DFT results

r2SCAN meta-GGA gives KBS2O8 (P1) a unit cell volume of 157.2 Å³, a number of atoms in the cell of 12 and a volume per atom of 13.10 Å³.
SevenNet-l3i5 (machine-learned potential) gives Cu2MgSiO4 (P-3m1) a unit cell volume of 86.98 Å³ and a number of formula units Z of 1.
GGA-PBEsol gives tetragonal Nb₃Ru₃CN₅ (#99) a unit cell volume of 121.1 Å³ and a number of atoms in the cell of 12.
r2SCAN meta-GGA predicts that tetragonal Re₂NaO₇ (#139) has a unit cell volume of 238.6 Å³ and a number of formula units Z of 2.
r2SCAN meta-GGA gives tetragonal Al₂RuRe₈Si₃ (#123) a unit cell volume of 190.0 Å³ and a number of atoms in the cell of 14.
optB86b-vdW gives monoclinic HfGaInZnN₄ (#6) a unit cell volume (8 atoms) of 108.8 Å³ and a volume per atom of 13.60 Å³.
GGA-PBEsol gives orthorhombic Sn₂Pb₂MgTe₅ (#44) a unit cell volume (20 atoms) of 622.4 Å³.
HSE06 hybrid DFT gives hexagonal NbTaC₂ (#187) a unit cell volume of 43.91 Å³, a number of formula units Z of 1 and a volume per atom of 10.98 Å³.
GGA-PBE gives cubic calcium stannate a unit cell volume of 67.04 Å³ and a number of formula units Z of 1.
GGA-PBEsol gives orthorhombic Ti₂LaKO₆ (#38) a unit cell volume of 235.8 Å³ and a number of atoms in the cell of 20.
r2SCAN+rVV10 gives tetragonal Pb₃S (#129) a unit cell volume of 2278 Å³, a number of formula units Z of 20 and a volume per atom of 28.47 Å³.
rev-vdW-DF2 gives hexagonal Mo₂PtSe₂Te₄ (#187) a unit cell volume (9 atoms) of 224.0 Å³ and a volume per atom of 24.89 Å³.
TPSS predicts that cubic RuNbTa₂ (#225) has a unit cell volume (16 atoms) of 265.8 Å³.
r2SCAN meta-GGA gives YO2 (C2/m) a unit cell volume (Z = 4) of 154.6 Å³.
r2SCAN meta-GGA gives La2Fe2Ga (Immm) a unit cell volume (Z = 2) of 223.0 Å³.
HISS gives orthorhombic GaIn₅P₄Sb₂ (#21) a unit cell volume (Z = 2) of 647.6 Å³.